DFT results

| Crystal | Symmetry | System | Method | Lowest q = 0 optical phonon frequency ν_opt (minus sign if imaginary) [cm-1] |
|---|---|---|---|---|
| tetragonal AuAlSnS4 | I-4 | on the lattice of AgAlSnS4 | GGA-PBEsol | 22.68 |
| monoclinic Ca3AsF3 | P2_1/m | - | r2SCAN meta-GGA | -104.2 |
| K2MoO2S2 | C2/c | - | GGA-PBEsol | 39.66 |
| rhombohedral PtNi | R-3m | -1% biaxial strain in the (11-20) plane | GGA-PBEsol | 138.1 |